DFT results

Q: What does PBE give for Hf(CN2)2 in Pn-3m?
A: The calculated direct gap Eg^dir is 2.93 eV.

Q: What does PBEsol give for GaBP2 in P-4m2 (biaxial ε∥ = -1.5%, (001) plane)?
A: The Debye temperature derived from elastic moduli is 614.9 K.

Task: estimate the PBE result for rock-salt SrTe.
Answer: low-frequency dielectric constant 11.9

Q: What does r2SCAN give for NaSbO2 in C2/c?
A: The calculated direct gap Eg^dir is 1.83 eV.